Calculated properties

ScTiRh2 [P4/mmm] | DFT (r2SCAN) | average volume per atom 16 Å^3/atom
Zr5Pb3O [P63/mcm] | DFT (r2SCAN) | maximum phonon frequency 336 cm⁻¹ | ⟨ω_ph⟩ 146 cm⁻¹ | Debye temp. (from avg. phonon frequency) 281 K | largest gap in the phonon spectrum 0 cm⁻¹ | ZPVE 27.2 meV per atom | c_V(298 K) 0.196 J g⁻¹ K⁻¹
Ba2Ni2Zn [R-3m] | r²SCAN+rVV10 | number of electrons in occupied 5p states per Ba atom 6.0 | centroid of the occupied Ba 5p PDOS (E_F = 0) -14.25 eV | number of electrons in occupied 3d states per Ni atom 9.1 | centroid of the occupied Ni 3d PDOS (E_F = 0) -1.70 eV | number of electrons in occupied 3d states per Zn atom 10 | centroid of the occupied Zn 3d PDOS (E_F = 0) -7.22 eV
CrFe4Ir [F-43m] | DFT (r2SCAN) | average volume per atom 13 Å^3/atom
interstitial Cl at the C54-TiSi2(311)/Si(111) interface, impurity sheet density 1.3×10¹⁴ cm⁻² | DFT (r2SCAN) (remark: another sort of site lies lower; an idealized interface; this method failed its lab check) | n-SBH shift relative to the undoped interface 0.00 eV
In2Ga2Sn [C2/m] | DFT (r2SCAN) | heat of formation 0.1 eV per atom
CaRuSb2 [P4/nmm] | DFT (r2SCAN) | electronic density of states at the Fermi level N(E_F) 0.43 per eV per atom
CeTh5S6 [C2/m] | DFT (r2SCAN) | magnetic moment at the Ce site 0.92 Bohr magnetons